## barium lanthanum iron oxide (BaLaFe4O7) (P63mc)
PBE+U results
cell volume (Z = 2): 410.8 Å³

## RhNi intermetallic (I41/amd)
r2SCAN results
cell volume (Z = 4): 97.49 Å³
volume per atom: 12.19 Å³

## C10H12N2O8S2 (P-1)
PET-OMat-S+D3(BJ) (machine-learned potential) results
cell volume: 351.2 Å³
number of formula units Z: 1

## Pt6STe5 (R32)
MS1 results
unit cell volume (hexagonal axes, Z = 3): 737.6 Å³

## NaH (Fm-3m)
PBE results
cell volume (Z = 4): 112.8 Å³

## PbGe2Si5 (Pmm2)
PBEsol results
cell volume (Z = 1): 181.5 Å³

## Mg2STe4Zn3 (R3m)
PET-OMat-S (machine-learned potential) results
cell volume (hexagonal axes, 30 atoms): 885.9 Å³
volume per atom: 29.53 Å³

## potassium mercury selenide (K2HgSe2) (C2/m)
r2SCAN+rVV10 results
conventional cell volume: 352.5 Å³
number of formula units Z: 2
volume per atom: 35.25 Å³

## In2N2P3Sc3 (C2/m)
PBEsol results
unit cell volume (Z = 2): 334.3 Å³
volume per atom: 16.72 Å³

## O5PtSn3 (Pc)
r2SCAN+rVV10 results
volume of the conventional unit cell: 259.4 Å³
number of atoms in the cell: 18

## Sr2PdPtGe6 (Amm2)
PBEsol results
conventional cell volume: 404.8 Å³
number of atoms in the cell: 20

## BaPdZnSi (R3m)
HSE06 results
volume of the conventional unit cell (hexagonal axes): 285.5 Å³
number of formula units Z: 3

## KGaSnSeS3 (P1)
r2SCAN results
volume of the unit cell (7 atoms): 202.1 Å³

## lithium gallium telluride (LiGaTe2) (P3m1)
r2SCAN results
unit cell volume: 108.2 Å³
number of atoms in the cell: 4
volume per atom: 27.04 Å³

## cesium cadmium tin oxide (Cs2CdSnO4) (I-4)
r2SCAN results
unit cell volume: 338.9 Å³
number of atoms in the cell: 16

## L12 Ni3Sn (Pm-3m)
LDA results
conventional cell volume (4 atoms): 47.96 Å³
volume per atom: 11.99 Å³

## SnO (Cmc21)
LDA results
remark: doubtful: it relaxed to a cell whose proportions differ from the given one's by over 8%
volume of the unit cell: 262.0 Å³
number of atoms in the cell: 16
volume per atom: 16.37 Å³

## InGaTe2 (P-6m2)
MACE-MPA-0+D3(BJ) (machine-learned potential) results
conventional cell volume (8 atoms): 258.3 Å³

## lanthanum gold germanide (La2AuGe3) (Imm2)
r2SCAN results
unit-cell volume: 287.0 Å³
number of atoms in the cell: 12
volume per atom: 23.92 Å³

## tantalum vanadium selenide (TaVSe5) (Pm)
PBE results
unit cell volume (7 atoms): 188.0 Å³

## IrB (P4/nmm)
PBEsol results
cell volume (4 atoms): 42.12 Å³

## robinsonite (Pb4S13Sb6)
r2SCAN+rVV10 results
unit-cell volume: 2273 Å³
number of formula units Z: 4

## zirconium nickel tin antimonide (Zr15Ni16Sn14Sb2) (Cm)
r2SCAN results
unit cell volume (Z = 2): 1820 Å³

## ScAg2Zn3 intermetallic (P6/mmm)
vdW-DF-C09 results
unit cell volume: 99.31 Å³
number of atoms in the cell: 6
volume per atom: 16.55 Å³